First-principles data

Na2BeB2O5 (C2) by r2SCAN => unit cell volume (Z = 2) 231.8 Å³, volume per atom 11.59 Å³
CdZn5Te6 (Cm) by r2SCAN => unit-cell volume (24 atoms) 711.0 Å³
K5BaNbP4 (Cc) by r2SCAN+rVV10 => unit-cell volume 1403 Å³, number of formula units Z 4, volume per atom 31.89 Å³
Zn2STe (R3m) by Stillinger-Weber (force field) => volume of the conventional unit cell (hexagonal axes) 291.3 Å³, number of formula units Z 3
Ni9Al3C (P4/mmm) by PET-OMat-S (machine-learned potential) => volume of the conventional unit cell 143.5 Å³, number of atoms in the cell 13
2H-WSSe (P63mc) by LDA => cell volume V (6 atoms) 110.1 Å³
LiFe(AsO4)(OH) (P-1) by r2SCAN+U => cell volume 187.7 Å³, number of formula units Z 2
MgHg2ZnTe4 (I-42m) by r2SCAN+rVV10 => unit cell volume 521.6 Å³, number of atoms in the cell 16, volume per atom 32.60 Å³
In7P6Sb (R3m) by PBE0+SOC => volume of the conventional unit cell (hexagonal axes) 1125 Å³, number of atoms in the cell 42, volume per atom 26.78 Å³
Ca3Ir4Ga7 (C2/m) by r2SCAN => cell volume 511.6 Å³, number of atoms in the cell 28
SbTaO4 (Pnc2) by r2SCAN => unit cell volume (12 atoms) 161.8 Å³, volume per atom 13.48 Å³
MnP-type NiSi (Pnma) by LDA => unit cell volume (8 atoms) 92.08 Å³
Sc2HfRu3Si3 (Amm2) by r2SCAN => cell volume V (Z = 2) 277.4 Å³
Si7Ge4Sn3 (Cm) by PET-MAD-S 1.6 (machine-learned potential) => unit cell volume (28 atoms) 665.0 Å³, volume per atom 23.75 Å³
trigonal Se by PBE => unit cell volume 89.58 Å³, number of atoms in the cell 3, volume per atom 29.86 Å³
Cd4Te2SeS (I-4) by r2SCAN+rVV10 => conventional cell volume 486.1 Å³, number of atoms in the cell 16, volume per atom 30.38 Å³
K2O2 (Cmce) by BLYP => conventional cell volume 326.2 Å³, number of atoms in the cell 16
NiCu2Si (I-4m2) by MACE-MPA-0 (machine-learned potential) => cell volume V 91.05 Å³, number of atoms in the cell 8, volume per atom 11.38 Å³
CaScPd2As2 (P-3m1) by PBEsol => volume of the unit cell 111.5 Å³, number of formula units Z 1, volume per atom 18.59 Å³
PbSiN2 (P-6m2) by rev-vdW-DF2 => unit cell volume 65.46 Å³, number of formula units Z 1
Si3As2I3 (P312) by HSE06+D3 => volume of the conventional unit cell (Z = 4) 1016 Å³, volume per atom 31.76 Å³
AuIn2Sn2Sb (R-3m) by PET-OMAD-S (machine-learned potential) => cell volume (hexagonal axes) 450.0 Å³, number of formula units Z 3
SrTeO4 (R-3m) by PBEsol+U => unit cell volume (hexagonal axes) 228.0 Å³, number of formula units Z 3
Ni2GeSi (P4/nmm) by PBEsol => unit cell volume 96.55 Å³, number of formula units Z 2